Al2PAs (space group P-4m2) | GFN1-xTB (tight binding) | unit-cell volume 85.79 Å³ | number of atoms in the cell 4
IrPtNi2Al4 (space group I4mm) | LDA | unit-cell volume (16 atoms) 203.3 Å³ | volume per atom 12.70 Å³